- WTaGeSi3 (Amm2, No. 38): DFT-PBEsol conventional cell volume 170.8 Å³, number of formula units Z 2
- ordered PdGe0.5Si0.5 (Pmma, No. 51): PET-OMat-S (machine-learned potential) conventional cell volume (8 atoms) 122.2 Å³, volume per atom 15.27 Å³
- SnPb3SeTe3 (R3m, No. 160): SevenNet-l3i5 (machine-learned potential) conventional cell volume (hexagonal axes, 24 atoms) 802.1 Å³
- Ir2NiSn (P4/mmm, No. 123): AM05 conventional cell volume (Z = 1) 57.54 Å³
- MnGeTe2 (R-3m, No. 166): r²SCAN+rVV10 conventional cell volume (hexagonal axes) 304.0 Å³, number of atoms in the cell 12
- SbI3F8 (P-1, No. 2): PBE+D3(BJ) (remark: doubtful) conventional cell volume 266.8 Å³, number of formula units Z 1
- ordered In0.5Al0.5Se (C2/m, No. 12): DFT (LDA) conventional cell volume (16 atoms) 437.4 Å³, volume per atom 27.34 Å³
- Fe2PdSe4 (C2/m, No. 12): DFT (r2SCAN) conventional cell volume 267.1 Å³, number of atoms in the cell 14, volume per atom 19.08 Å³
- Mg2Zn2S3Te (R3m, No. 160): SOGGA conventional cell volume (hexagonal axes) 548.2 Å³, number of atoms in the cell 24
- MgPb5ZnTe7 (R3m, No. 160): DFT-PBEsol conventional cell volume (hexagonal axes) 1670 Å³, number of formula units Z 3
- KBrF2 (P63/mmc, No. 194): DFT-PBEsol conventional cell volume (Z = 2) 190.6 Å³
- KNaLa2V2O8 (P4mm, No. 99): SCAN conventional cell volume 187.2 Å³, number of formula units Z 1, volume per atom 13.37 Å³
- PrMg4Ga2 (Cmmm, No. 65): DFT (r2SCAN) conventional cell volume (14 atoms) 313.0 Å³
- Fe2Pt3Pd2 (C2/m, No. 12): EAM (force field) conventional cell volume (Z = 2) 191.3 Å³
- MoTiSiC3 (P3m1, No. 156): HISS conventional cell volume (6 atoms) 70.74 Å³
- Cs2AgBiBr6 (Fm-3m, No. 225): DFT-PBEsol conventional cell volume 1401 Å³, number of formula units Z 4
- YZrCu2In2 (P-6m2, No. 187): DFT (LDA) conventional cell volume (Z = 1) 115.4 Å³, volume per atom 19.23 Å³
- BaZn2P2 (P-3m1, No. 164): DFT-PBEsol conventional cell volume (5 atoms) 106.8 Å³, volume per atom 21.36 Å³
- SbP6Se3 (P1, No. 1): r²SCAN+D4 conventional cell volume (Z = 2) 534.2 Å³, volume per atom 26.71 Å³
- Ba2AuSi3 (Fddd): DFT (r2SCAN) conventional cell volume 2516 Å³, number of formula units Z 16
- Ga3NAs2 (I-4m2, No. 119): PET-OMat-S+D3(BJ) (machine-learned potential) conventional cell volume 222.3 Å³, number of formula units Z 2, volume per atom 18.52 Å³
- BiFeSe3 (R3m): DFT-PBEsol conventional cell volume (hexagonal axes) 349.4 Å³, number of formula units Z 3
- CsSrCl3 (P213): DFT (r2SCAN) conventional cell volume 768.0 Å³, number of atoms in the cell 20
- Tb2O2S (P-3m1, No. 164): DFT (r2SCAN) conventional cell volume (5 atoms) 83.30 Å³, volume per atom 16.66 Å³
- SrSbO2Cl (Cmcm, No. 63): hybrid DFT (HSE06) conventional cell volume 378.3 Å³, number of atoms in the cell 20, volume per atom 18.91 Å³
- CaInSCl (R3m, No. 160): optPBE-vdW conventional cell volume (hexagonal axes, 12 atoms) 347.2 Å³, volume per atom 28.93 Å³
- Sr2PtPd3 (R-3m): r²SCAN+SOC conventional cell volume (hexagonal axes) 361.6 Å³, number of atoms in the cell 18
- Cs3VMo2(SO4)6 (P-3): PBE0 conventional cell volume 580.7 Å³, number of formula units Z 1
- thortveitite-type Mn2P2O7 (C2/m, No. 12): PBE+U conventional cell volume (Z = 2) 262.5 Å³
- YPtAl3 (Pnma, No. 62): DFT (r2SCAN) conventional cell volume 377.0 Å³, number of atoms in the cell 20
- Mg8CuZn2 (C2/m, No. 12): DFT (r2SCAN) conventional cell volume 427.0 Å³, number of atoms in the cell 22
- CuGaI4 (I-4, No. 82): DFT-PBE conventional cell volume 502.5 Å³, number of atoms in the cell 12